Computed values

NbP (space group I41md) by LDA → unit cell volume (Z = 4) 122.2 Å³, volume per atom 15.28 Å³
ZrMnGeC (space group P-6m2) by PET-OMat-S (machine-learned potential) → unit cell volume (8 atoms) 110.0 Å³, volume per atom 13.75 Å³
orthorhombic SnGeO4 (space group Cmmm) by PET-OMat-S+D3(BJ) (machine-learned potential) → unit cell volume 131.8 Å³, number of formula units Z 2
tetragonal Zn2CdAs2 (space group P42/nmc) by r²SCAN → unit cell volume 886.0 Å³, number of formula units Z 8
orthorhombic MgSiAs2O8 (space group Amm2) by GGA-PBEsol → unit cell volume (24 atoms) 270.4 Å³, volume per atom 11.27 Å³
monoclinic ordered Sb2S1.5Se1.5 (space group Pm) by LDA → unit cell volume 495.0 Å³, number of atoms in the cell 20
Rb4MgPu3O12 (space group Im-3m) by r²SCAN → unit cell volume 608.4 Å³, number of atoms in the cell 40
fluorite-type cobalt disilicide (space group Fm-3m) by LDA → unit cell volume (12 atoms) 146.7 Å³
hexagonal gallium sesquisulfide by r²SCAN → unit cell volume (30 atoms) 660.3 Å³
cubic Co23Zr6 (space group Fm-3m) by r²SCAN → unit cell volume (Z = 4) 1514 Å³
CdSn5O6 (space group Cm) by GGA-PBE → unit cell volume (Z = 2) 442.8 Å³
trigonal NiPd5 (space group P-3m1) by PET-OMat-S (machine-learned potential) → unit cell volume 87.92 Å³, number of formula units Z 1